Simulation summary

[r2SCAN] BaPdGa6 in P4/mmm, tetragonal: cell length a = 4.475 Å, cell length c = 8.078 Å, volumetric mass density = 6.798 g/cm³, ⟨dNN⟩ = 2.698 Å, smallest first-neighbour distance of gallium = 2.572 Å, longest Ga bond length in the first coordination shell = 2.666 Å
[HSE06] bixbyite Y2O3, complex of Y-site Al and Y-site Si (Al_Y–Si_Y) (remark: some electrons of Al_Y–Si_Y(-2) may be the host's own; some electrons of Si_Y(-2) may be the host's own): binding energy (Fermi level at the conduction band minimum, > 0 is attractive) = 0.17 eV
[r2SCAN] Nb2CoAu in P4/mmm: interband contribution to ε2 at 3 eV = 16, interband contribution to ε2 at 5 eV = 9.7
[r²SCAN + SOC] cotunnite-type CaH2 in Pnma, orthorhombic, n-type carriers: max. power factor/τ (T = 300 K) = 15 ×10¹⁰ W/(m K² s), max. power factor/τ (T = 600 K) = 40 ×10¹⁰ W/(m K² s), max. power factor/τ (T = 900 K) = 68 ×10¹⁰ W/(m K² s)